DFT results

compound	space group	functional	result	measured
YNi$_{4}$As	Cmmm	DFT-r2SCAN	E$_{hull}$ 110 meV/atom; cohesive energy 4.76 eV per atom; DOS at the Fermi level 0.69 per eV per atom; Sommerfeld parameter γ from the bare DOS at E$_{F}$ 9.66 mJ/(mol K²); mass density 8.05 g/cm^3	-
Co$_{2}$Mn$_{3}$O$_{8}$	Pmn2$_{1}$	r²SCAN+U	C$_{V}$,m at 50 K 18 J/(mol K); C$_{V}$,m at 100 K 70 J/(mol K); C$_{V}$,m at 200 K 170 J/(mol K); C$_{V}$,m at 298 K 231 J/(mol K); C$_{V}$,m at 600 K 295 J/(mol K); C$_{V}$,m at 1000 K 313 J/(mol K)	-
CoRuRh$_{4}$	Pmmm	DFT-r2SCAN	E$_{hull}$ 66 meV/atom; cohesive energy 5.41 eV per atom; DOS at the Fermi level 1.24 per eV per atom; Sommerfeld parameter γ from the bare DOS at E$_{F}$ 17.52 mJ/(mol K²); mass density 11.87 g/cm^3	-
Nb4Cr2Ga3C3	C2/c	DFT-r2SCAN	cohesive energy 5.76 eV per atom; DOS at the Fermi level 0.31 per eV per atom; Sommerfeld parameter γ from the bare DOS at E$_{F}$ 8.6 mJ/(mol K²); mass density 7.35 g/cm^3	-
VCrIrSi	F$\bar{4}$3m	PBEsol+DMFT	electronic heat capacity coefficient 5.296 mJ/(mol K²)	-
Sc$_{2}$ZrAl$_{3}$	Imma	DFT-r2SCAN	E$_{hull}$ 32 meV/atom; cohesive energy 4.55 eV per atom; DOS at the Fermi level 0.63 per eV per atom; Sommerfeld parameter γ from the bare DOS at E$_{F}$ 8.88 mJ/(mol K²); mass density 3.76 g/cm^3	-
Pd$_{5}$S$_{5}$O$_{3}$	Cm	PBEsol+DMFT	electronic heat capacity coefficient 20.63 mJ/(mol K²)	-
GaAlSe$_{3}$	R32	DFT-PBEsol	lowest zone-centre optic mode frequency (negative when imaginary) 69.72 1/cm; α$_{V}$/3 (300 K) 11.50 10⁻⁶/K; mean Gruneisen parameter ⟨γ⟩ (300 K) 1.421; molar heat capacity at constant pressure and 300 K 118.95 J/(mol K); absolute entropy at 298.15 K 169.30 J/(mol K)	-
KZnSb	P6$_{3}$/mmc	r²SCAN+rVV10	vibrational contribution to the entropy at 50 K 21.0 J/(mol K); vibrational contribution to the entropy at 100 K 54.0 J/(mol K); vibrational contribution to the entropy at 200 K 99.0 J/(mol K); vibrational contribution to the entropy at 298 K 127.5 J/(mol K); vibrational contribution to the entropy at 600 K 179.1 J/(mol K); vibrational contribution to the entropy at 1000 K 216.9 J/(mol K)	-
Fe$_{2}$NiIr	Cmmm	DFT-r2SCAN	E$_{hull}$ 68 meV/atom; cohesive energy 5.37 eV per atom; DOS at the Fermi level 0.63 per eV per atom; Sommerfeld parameter γ from the bare DOS at E$_{F}$ 5.92 mJ/(mol K²); mass density 12.1 g/cm^3; formation energy per atom including spin-orbit coupling -0.096 eV per atom	-
HfGeO4	I41/a	r²SCAN, quasi-harmonic to first order, at constant pressure, with the electrons' part, if any	r2SCAN-calculated heat capacity Cp at 300 K 108.0 J/(mol K)	-
RbVF$_{3}$	Pm$\bar{3}$m	r²SCAN+U	vibrational contribution to the entropy at 50 K 11.5 J/(mol K); vibrational contribution to the entropy at 100 K 43.0 J/(mol K); vibrational contribution to the entropy at 200 K 99.5 J/(mol K); vibrational contribution to the entropy at 298 K 141.5 J/(mol K); vibrational contribution to the entropy at 600 K 223.0 J/(mol K); vibrational contribution to the entropy at 1000 K 285.5 J/(mol K)	-
La5NS4	R-3m	DFT-r2SCAN	E$_{hull}$ 24 meV/atom; cohesive energy 5.86 eV per atom; DOS at the Fermi level 0.45 per eV per atom; Sommerfeld parameter γ from the bare DOS at E$_{F}$ 10.6 mJ/(mol K²); mass density 5.80 g/cm^3	-
Nb$_{2}$PS$_{10}$	P2$_{1}$2$_{1}$2	r²SCAN+rVV10	vibrational contribution to the entropy at 50 K 34 J/(mol K); vibrational contribution to the entropy at 100 K 96 J/(mol K); vibrational contribution to the entropy at 200 K 224 J/(mol K); vibrational contribution to the entropy at 298 K 325 J/(mol K); vibrational contribution to the entropy at 600 K 532 J/(mol K); vibrational contribution to the entropy at 1000 K 693 J/(mol K)	-
MgZr$_{6}$Bi$_{2}$	P$\bar{6}$2m	DFT-r2SCAN	E$_{hull}$ 72 meV/atom; cohesive energy 4.71 eV per atom; DOS at the Fermi level 0.60 per eV per atom; Sommerfeld parameter γ from the bare DOS at E$_{F}$ 12.69 mJ/(mol K²); mass density 7.76 g/cm^3; formation energy per atom including spin-orbit coupling -0.199 eV per atom	-
SiO$_{2}$	I$\bar{4}$2d	DFT-r2SCAN	C$_{V}$,m at 50 K 6.0 J/(mol K); C$_{V}$,m at 100 K 15.6 J/(mol K); C$_{V}$,m at 200 K 32.4 J/(mol K); C$_{V}$,m at 298 K 44.1 J/(mol K); C$_{V}$,m at 600 K 62.1 J/(mol K); C$_{V}$,m at 1000 K 69.6 J/(mol K)	SiO2 (alpha, P3121): heat capacity = 44.43 J/(mol K) (298 K)